According to r2SCAN meta-GGA, a dilute Pt impurity in Ir2B (P6_3/mmc) has a heat of solution of Pt of 0.12 eV, a heat of solution of Pt at saturation of 0.38 eV and a change of volume by one atom of Pt of 1.1 Å³.